{"compound": "Cs2InGaO4", "space_group": "I-4", "method": "DFT-HSE06", "volume of the unit cell [Å³]": 312.0, "number of formula units Z": 2}
{"compound": "Li2IBr", "space_group": "P4/mmm", "method": "DFT-PBEsol", "conventional cell volume [Å³]": 91.88, "number of formula units Z": 1, "volume per atom [Å³]": 22.97}
{"compound": "Ag3CuBr8", "space_group": "R-3m", "method": "PET-MAD-S 1.6 (machine-learned potential)", "cell volume (hexagonal axes) [Å³]": 919.5, "number of atoms in the cell": 36, "volume per atom [Å³]": 25.54}
{"compound": "CsRb2BiO4", "space_group": "I-42m", "method": "optB88-vdW", "cell volume V [Å³]": 396.3, "number of formula units Z": 2}
{"compound": "K2LiP", "space_group": "R3m", "method": "PET-MAD-S 1.6 (machine-learned potential)", "remark": "doubtful: it relaxed to a cell whose proportions differ from the given one's by over 8%", "unit cell volume (hexagonal axes, Z = 3) [Å³]": 343.8, "volume per atom [Å³]": 28.65}
{"compound": "PtNi3Ge2Si2", "space_group": "Pm", "method": "SevenNet-l3i5 (machine-learned potential)", "volume of the unit cell [Å³]": 109.9, "number of atoms in the cell": 8}
{"compound": "TiCuAl4", "space_group": "Amm2", "method": "DFT-PBE", "conventional cell volume (Z = 2) [Å³]": 182.6, "volume per atom [Å³]": 15.21}
{"compound": "MgCdAl4O8", "space_group": "F-43m", "method": "DFT-r2SCAN", "volume of the unit cell [Å³]": 560.4, "number of formula units Z": 4}
{"compound": "CsAgTe", "space_group": "Pmma", "method": "DFT-r2SCAN", "unit cell volume [Å³]": 248.9, "number of atoms in the cell": 6}
{"compound": "MgZnO2", "space_group": "C2/m", "method": "PBE+D3(BJ)", "volume of the conventional unit cell [Å³]": 405.3, "number of atoms in the cell": 32, "volume per atom [Å³]": 12.66}
{"compound": "Y2MgHfO6", "space_group": "P2_1/c", "method": "DFT-r2SCAN", "cell volume V [Å³]": 241.8, "number of atoms in the cell": 20}
{"compound": "EuTiO3Br", "space_group": "C2/m", "method": "DFT-r2SCAN", "unit cell volume (24 atoms) [Å³]": 391.0, "volume per atom [Å³]": 16.29}